{"formula": "C30H28N2O4", "sg": "P-1", "xc": "r2SCAN+rVV10 shifted to the HSE06 gap", "threshold energy for direct absorption of 1 per micrometer [eV]": 3.67, "calculated offset of the absorption onset above the band gap [eV]": 0.14, "threshold energy for direct absorption of 10 per micrometer [eV]": 4.57, "direct-transition absorption coefficient α(589 nm) [per μm]": 0.00, "maximum theoretical PV efficiency for a 0.5-micrometer-thick absorber (direct absorption only) [%]": 0.5}
{"formula": "RaAl2O7B2", "sg": "R32", "xc": "r2SCAN shifted to the HSE06 gap", "threshold energy for direct absorption of 1 per micrometer [eV]": 6.81, "calculated offset of the absorption onset above the band gap [eV]": 0.74, "threshold energy for direct absorption of 10 per micrometer [eV]": 8.05, "direct-transition absorption coefficient α(589 nm) [per μm]": 0.00, "maximum theoretical PV efficiency for a 0.5-micrometer-thick absorber (direct absorption only) [%]": 0.0}
{"formula": "CaTlRbBr4", "sg": "I4mm", "xc": "r2SCAN shifted to the HSE06 gap+SOC", "threshold energy for direct absorption of 1 per micrometer [eV]": 4.58, "calculated offset of the absorption onset above the band gap [eV]": 0.02, "threshold energy for direct absorption of 10 per micrometer [eV]": 4.63, "direct-transition absorption coefficient α(589 nm) [per μm]": 0.00, "maximum theoretical PV efficiency for a 0.5-micrometer-thick absorber (direct absorption only) [%]": 0.0}
{"formula": "Cu2CaO4", "sg": "I41/amd", "xc": "r2SCAN shifted to the HSE06 gap", "threshold energy for direct absorption of 1 per micrometer [eV]": 3.12, "calculated offset of the absorption onset above the band gap [eV]": 0.47, "threshold energy for direct absorption of 10 per micrometer [eV]": 3.97, "direct-transition absorption coefficient α(589 nm) [per μm]": 0.00, "maximum theoretical PV efficiency for a 0.5-micrometer-thick absorber (direct absorption only) [%]": 2.7}
{"formula": "HfCa3Na2O6", "sg": "C2/m", "xc": "r2SCAN shifted to the HSE06 gap", "threshold energy for direct absorption of 1 per micrometer [eV]": 6.13, "calculated offset of the absorption onset above the band gap [eV]": 0.47, "threshold energy for direct absorption of 10 per micrometer [eV]": 6.26, "direct-transition absorption coefficient α(589 nm) [per μm]": 0.00, "maximum theoretical PV efficiency for a 0.5-micrometer-thick absorber (direct absorption only) [%]": 0.0}
{"formula": "hafnium diphosphate", "sg": "P-1", "xc": "r2SCAN shifted to the HSE06 gap", "threshold energy for direct absorption of 1 per micrometer [eV]": 7.50, "calculated offset of the absorption onset above the band gap [eV]": 0.19, "threshold energy for direct absorption of 10 per micrometer [eV]": 7.60, "direct-transition absorption coefficient α(589 nm) [per μm]": 0.00, "maximum theoretical PV efficiency for a 0.5-micrometer-thick absorber (direct absorption only) [%]": 0.0}
{"formula": "C10H12ClNO2", "sg": "P-1", "xc": "r2SCAN+rVV10 shifted to the HSE06 gap", "threshold energy for direct absorption of 1 per micrometer [eV]": 4.16, "calculated offset of the absorption onset above the band gap [eV]": 0.00, "threshold energy for direct absorption of 10 per micrometer [eV]": 4.35, "direct-transition absorption coefficient α(589 nm) [per μm]": 0.00, "maximum theoretical PV efficiency for a 0.5-micrometer-thick absorber (direct absorption only) [%]": 0.0}
{"formula": "CuBiF6", "sg": "C2/m", "xc": "r2SCAN+rVV10 shifted to the HSE06 gap", "threshold energy for direct absorption of 1 per micrometer [eV]": 3.07, "calculated offset of the absorption onset above the band gap [eV]": 0.10, "threshold energy for direct absorption of 10 per micrometer [eV]": 3.17, "direct-transition absorption coefficient α(589 nm) [per μm]": 0.00, "maximum theoretical PV efficiency for a 0.5-micrometer-thick absorber (direct absorption only) [%]": 3.6}